Computed values

Compound; Functional; Remark; Vibrational entropy at 300 K [k_B per atom]; Zero-point energy [meV/atom]
44.4HfO2-32.1SiO2-14.2Nb2O5-9.3Y2O3 glass (mol%); r2SCAN+rVV10; a learned potential made the glass; 2.23; 77.4
Ge50Sb20Te30 glass; r2SCAN+rVV10; a learned potential made the glass; 5.17; 23.6
61.1SnO2·27.1In2O3·11.8Ga2O3 glass; r2SCAN+rVV10; a learned potential made the glass; 2.48; 66.2
35.2Al2O3-24.8B2O3-27.2CaO-12.8SiO2 glass (mol%); r2SCAN+rVV10; a learned potential made the glass; 1.74; 100
36.1La2O3-63.9HfO2 glass (mol%); r2SCAN+rVV10; a learned potential made the glass; 2.86; 57.4
65SnO2-22GeO2-13ZnO glass (mol%); r2SCAN+rVV10; a learned potential made the glass; 2.37; 70.2
80SiO2-20CaO glass (mol%); r2SCAN+rVV10; a learned potential made the glass; 1.85; 97.6
Co86B14 glass; r²SCAN; a learned potential made the glass; 3.24; 44.6
42.1In2O3-16.7Al2O3-25.4ZnO-15.9SnO2 glass (mol%); r2SCAN+rVV10; a learned potential made the glass; 2.45; 66.9
56.3SiO2-14.9Al2O3-28.7BaO glass (mol%); r2SCAN+rVV10; a learned potential made the glass; 2.15; 88.8
Fe54Co34Zr12 glass; r²SCAN; "a learned potential made the glass; some cells are partly ordered"; 3.67; 35.2
Fe58B35Co7 glass; r²SCAN; a learned potential made the glass; 2.56; 58.9
Mg60Ni21Al19 glass; r²SCAN; a learned potential made the glass; 3.55; 37.7
37Ta2O5-63ZrO2 glass (mol%); r2SCAN+rVV10; a learned potential made the glass; 2.33; 70.6
As33Ag17S50 glass; r2SCAN+rVV10; a learned potential made the glass; 4.44; 33.1
Si0.8B0.2O1.244N0.437 glass; r2SCAN+rVV10; "a learned potential made the glass; the cells have voids"; 1.49; 112